When a random substitutional alloy of MnxSc1−xIrSi (x = 0.25) [Pnma, orthorhombic] is calculated with DFT (r2SCAN), the mean absolute spin magnetic moment within Mn atomic spheres is 3.94 μ_B.